First-principles data

1. Y₈ZnAl₂ in No. 12: r2SCAN meta-GGA resistivity times mean free path along worst axis 49.7 ×10⁻¹⁶ Ω m², spin polarisation of current -16 %
2. half-Heusler TiNiSn: B3LYP isotropic shear modulus 68.0 GPa, isotropic Young's modulus 173 GPa, isotropic Poisson's ratio 0.273, elastic constant C11 219 GPa, elastic constant C12 81.4 GPa, elastic constant C13 81.4 GPa; vs measured: shear modulus 67.5 GPa (half-Heusler, isotropic polycrystal, printed as c44, RUS), Young's modulus 171.6 GPa (half-Heusler, polycrystal, hot-pressed, RUS), Poisson's ratio 0.271 (half-Heusler, polycrystal, RUS)
3. CdGe₂O₅ in No. 15: r2SCAN meta-GGA net moment 0.00 μB/atom
4. WNb₂Mo₄ in No. 160: PET-OMAD-S (machine-learned potential) energy of formation 0.35 eV/atom
5. Sr₂Au₄Ga₃Sb in No. 115: r2SCAN meta-GGA density 9.54 g/cm³
6. a-Fe–Si–B (70 at.% Fe, 13 at.% Si and 17 at.% B): r2SCAN meta-GGA (remark: a learned potential made the glass) harmonic heat capacity (500 K) 0.525 J/(g K), harmonic heat capacity (600 K) 0.535 J/(g K)
7. ScRh₃/c-BN(001) contact: r2SCAN with HSE06 band edges (remark: this method failed its lab check) electron barrier 3.35 eV, hole barrier 2.43 eV
8. Fm-3m Ir(111) on R-3c GaBO3(10-14): r2SCAN+rVV10 (remark: this method failed a lab check: work of separation) work of separation 0.912 J/m²
9. GaAl₂Sb₃ in No. 9, point defect Sm_Ga, at the chemical potential limit most favorable to the defect: r2SCAN+rVV10 with HSE06 band edges formation energy with Fermi level at valence band top (charge 0) 2.59 eV, formation energy with Fermi level at valence band top (charge -1) 4.12 eV, formation energy with Fermi level at valence band top (charge -2) 5.91 eV
10. VPtB in Cmcm, (001) surface, 10.2 Å film: DFT (PBEsol) theoretical band gap 0.00 eV
11. TlMoBr6 in P-1: r2SCAN+U+rVV10 shifted to the HSE06 gap refractive index at 589 nm (at 38° from c) 2.24, refractive index at 589 nm (at 52° from b) 2.44, refractive index at 589 nm (at 22° from a) 2.55
12. Sr₇Hf(BO₃)₆ in No. 148, point defect F_O, 18f position, fractional coordinates 0.01, 0.74, 0.8, synthesis conditions most favouring the defect: r2SCAN with HSE06 band edges (remark: further charges may be stable) formation energy with Fermi level in mid gap 0.53 eV
13. Ba₄Y₂Cu₅FeO₁₄ in No. 65: HSE06 hybrid DFT sizes of the largest moments within atomic spheres (Fe) 2.59 μB, sizes of the largest moments within atomic spheres (Cu) 0.68 μB
14. CoAu₂CuSn₂ in No. 71, uniaxial strain ε = +0.75% along [100]: AM05 (remark: not the ground state) net moment 0.14 μB/atom
15. CuZn3InS5 in P1: r2SCANh electronic permittivity 5.75, lowest optical vibration at Γ 63 cm⁻¹, highest vibration at Γ, with the longitudinal shift 357 cm⁻¹
16. Rb₃CeHo₂S₆ in No. 12: r2SCAN+rVV10 (remark: 4f levels left out) energy above hull 6 meV/atom, density 4.61 g/cm³, net moment without the 4f moments of Ho 1 μB per formula unit